Simulation summary

Sc2MgAu4Ga [R-3m, rhombohedral]; r2SCAN; principal component of the electric field gradient at the scandium site: 0.23 ×10²¹ V/m²; EFG asymmetry parameter η at the Sc site: 0.00; magnitude of CQ(Sc): 1.23 MHz; max. NQR freq. (Sc): 0.264 MHz; principal component of the electric field gradient at the magnesium site: -0.29 ×10²¹ V/m²; EFG asymmetry parameter η at the Mg site: 0.00
Sc6NiGa3 [P21/m]; r2SCAN; principal component of the electric field gradient at the nickel site: -3.51 ×10²¹ V/m²; EFG asymmetry parameter η at the Ni site: 0.93; magnitude of CQ(Ni): 13.7 MHz; max. NQR freq. (Ni): 7.79 MHz
HfIrGe [P-62m]; r2SCAN; principal component of the electric field gradient at the hafnium site: -10.5 ×10²¹ V/m²; magnitude of CQ(Hf): 852 MHz; max. NQR freq. (Hf): 180 MHz; principal component of the electric field gradient at the germanium site: 2.74 ×10²¹ V/m²
La2Pd4Ga3 [Cmce]; r2SCAN; principal component of the electric field gradient at the lanthanum site: 4.84 ×10²¹ V/m²; EFG asymmetry parameter η at the La site: 0.63; magnitude of CQ(La): 24.1 MHz; max. NQR freq. (La): 4.94 MHz
HgInGaCl4 [C2/m, monoclinic]; r²SCAN+rVV10; principal component of the electric field gradient at the indium site: -4.01 ×10²¹ V/m²; EFG asymmetry parameter η at the In site: 0.46; magnitude of CQ(In): 74.9 MHz; max. NQR freq. (In): 12.3 MHz; principal component of the electric field gradient at the gallium site: 2.53 ×10²¹ V/m²; EFG asymmetry parameter η at the Ga site: 0.75
Ba4SnTeBr2 [P2/m, monoclinic]; r²SCAN+rVV10; principal component of the electric field gradient at the tin site: 3.82 ×10²¹ V/m²; EFG asymmetry parameter η at the Sn site: 0.57; principal component of the electric field gradient at the tellurium site: 5.49 ×10²¹ V/m²; EFG asymmetry parameter η at the Te site: 0.87
BaLaAgTe3 [P2_1/m, monoclinic]; r²SCAN+rVV10; principal component of the electric field gradient at the silver site: 2.01 ×10²¹ V/m²; EFG asymmetry parameter η at the Ag site: 0.00; principal component of the electric field gradient at the barium site: -2.52 ×10²¹ V/m²; EFG asymmetry parameter η at the Ba site: 0.60; magnitude of CQ(Ba): 14.4 MHz; max. NQR freq. (Ba): 7.62 MHz
Hf2Ti3Sn [Fmmm]; r2SCAN; principal component of the electric field gradient at the tin site: 10.1 ×10²¹ V/m²; EFG asymmetry parameter η at the Sn site: 0.13
Tl3Mg2PaS6 [C2/m, monoclinic]; r2SCAN; principal component of the electric field gradient at the magnesium site: 0.176 ×10²¹ V/m²; EFG asymmetry parameter η at the Mg site: 0.31; magnitude of CQ(Mg): 0.846 MHz; max. NQR freq. (Mg): 0.249 MHz; principal component of the electric field gradient at the protactinium site: 9.04 ×10²¹ V/m²; EFG asymmetry parameter η at the Pa site: 0.07
Cu2HgSiTe2S2 [C2, monoclinic]; r2SCAN; principal component of the electric field gradient at the tellurium site: 35.7 ×10²¹ V/m²; EFG asymmetry parameter η at the Te site: 0.75; principal component of the electric field gradient at the sulfur site: 8.91 ×10²¹ V/m²; EFG asymmetry parameter η at the S site: 0.54; magnitude of CQ(S): 15.0 MHz; max. NQR freq. (S): 7.83 MHz
Ba2SnSe3F2 [Pnma, orthorhombic]; r²SCAN+rVV10; principal component of the electric field gradient at the fluorine site: -0.46 ×10²¹ V/m²; EFG asymmetry parameter η at the F site: 0.20
C22H24Cl2Cu2F2N4O12 [P-1, triclinic]; r²SCAN+rVV10; principal component of the electric field gradient at the copper site: -5.00 ×10²¹ V/m²; EFG asymmetry parameter η at the Cu site: 0.81; magnitude of CQ(Cu): 26.6 MHz; max. NQR freq. (Cu): 14.7 MHz; principal component of the electric field gradient at the chlorine site: 0.49 ×10²¹ V/m²; EFG asymmetry parameter η at the Cl site: 0.10
Nd3WO6(BO3) [P6_3, hexagonal]; r2SCAN; principal component of the electric field gradient at the tungsten site: -26.9 ×10²¹ V/m²; EFG asymmetry parameter η at the W site: 0.00; principal component of the electric field gradient at the boron site: 2.71 ×10²¹ V/m²; EFG asymmetry parameter η at the B site: 0.00; magnitude of CQ(B): 2.66 MHz; max. NQR freq. (B): 1.33 MHz
Cu2AuZn [Pmm2, orthorhombic]; r2SCAN; principal component of the electric field gradient at the zinc site: -1.25 ×10²¹ V/m²; EFG asymmetry parameter η at the Zn site: 0.71; magnitude of CQ(Zn): 3.69 MHz; max. NQR freq. (Zn): 1.02 MHz
silver tetrachlorogallate [I-4, tetragonal]; r²SCAN+rVV10; principal component of the electric field gradient at the chlorine site: 15.7 ×10²¹ V/m²; EFG asymmetry parameter η at the Cl site: 0.59; magnitude of CQ(Cl): 31.1 MHz; max. NQR freq. (Cl): 16.4 MHz
NaCdInCl4 [P2_1/m, monoclinic]; r²SCAN+rVV10; principal component of the electric field gradient at the indium site: 3.40 ×10²¹ V/m²; EFG asymmetry parameter η at the In site: 1; magnitude of CQ(In): 63.5 MHz; max. NQR freq. (In): 9.67 MHz
K2LiCoCl6 [P-3m1]; r²SCAN+U+rVV10; principal component of the electric field gradient at the potassium site: 0.92 ×10²¹ V/m²; EFG asymmetry parameter η at the K site: 0.00; magnitude of CQ(K): 1.34 MHz; max. NQR freq. (K): 0.669 MHz; principal component of the electric field gradient at the lithium site: 0.031 ×10²¹ V/m²; EFG asymmetry parameter η at the Li site: 0.00
Rh2CuSi [P4/mmm, tetragonal]; r2SCAN; principal component of the electric field gradient at the silicon site: -1.36 ×10²¹ V/m²; EFG asymmetry parameter η at the Si site: 0.00
Na2LiBiMg2O6 [C2/m, monoclinic]; r2SCAN; principal component of the electric field gradient at the sodium site: -0.47 ×10²¹ V/m²; EFG asymmetry parameter η at the Na site: 0.23; magnitude of CQ(Na): 1.19 MHz; max. NQR freq. (Na): 0.599 MHz; principal component of the electric field gradient at the lithium site: 0.062 ×10²¹ V/m²; EFG asymmetry parameter η at the Li site: 0.74
BaPdZn3 [Cmcm]; r2SCAN; principal component of the electric field gradient at the barium site: -11.6 ×10²¹ V/m²; EFG asymmetry parameter η at the Ba site: 0.18; magnitude of CQ(Ba): 66.1 MHz; max. NQR freq. (Ba): 33.2 MHz; principal component of the electric field gradient at the palladium site: -8.99 ×10²¹ V/m²; EFG asymmetry parameter η at the Pd site: 0.33
CsScGeTe3 [P2_1/m, monoclinic]; r²SCAN+rVV10; principal component of the electric field gradient at the cesium site: -6.70 ×10²¹ V/m²; EFG asymmetry parameter η at the Cs site: 0.62; magnitude of CQ(Cs): 0.556 MHz; max. NQR freq. (Cs): 0.114 MHz; principal component of the electric field gradient at the scandium site: -0.69 ×10²¹ V/m²; EFG asymmetry parameter η at the Sc site: 0.74
BaPd2Bi2 [P4/nmm, tetragonal]; r²SCAN+rVV10; principal component of the electric field gradient at the barium site: 0.72 ×10²¹ V/m²; EFG asymmetry parameter η at the Ba site: 0.00; magnitude of CQ(Ba): 4.09 MHz; max. NQR freq. (Ba): 2.04 MHz
Ag2NiCr2Se6 [C2/m, monoclinic]; r2SCAN; principal component of the electric field gradient at the silver site: -3.48 ×10²¹ V/m²; EFG asymmetry parameter η at the Ag site: 0.19; principal component of the electric field gradient at the nickel site: 1.04 ×10²¹ V/m²; EFG asymmetry parameter η at the Ni site: 0.20; magnitude of CQ(Ni): 4.07 MHz; max. NQR freq. (Ni): 2.05 MHz
Ge2SiSe6 [C2/c, monoclinic]; r²SCAN+rVV10; principal component of the electric field gradient at the germanium site: -2.66 ×10²¹ V/m²; EFG asymmetry parameter η at the Ge site: 0.66; magnitude of CQ(Ge): 12.6 MHz; max. NQR freq. (Ge): 2.03 MHz; principal component of the electric field gradient at the silicon site: -1.02 ×10²¹ V/m²; EFG asymmetry parameter η at the Si site: 0.22